Calculated properties

ZrSi2 (010) deposited on 4H SiC (11-20) | r2SCAN+rVV10 | shortest interatomic distance across the interface: 1.91 Å | interfacial dipole shift: 0.768 eV